Calculations on FeCuZn₂ (R3̄m) with DFT-r2SCAN yield a mean Bader atomic volume of iron of 12.7 Å^3, a mean Bader atomic volume of copper of 12.6 Å^3 and a mean Bader atomic volume of zinc of 12.6 Å^3. Calculations on Ba₂Te₃O₈ (C2/c) with r2SCAN+rVV10 yield a mean Bader atomic volume of barium of 26.0 Å^3, a mean Bader atomic volume of tellurium of 22.9 Å^3 and a mean Bader atomic volume of oxygen of 18.5 Å^3.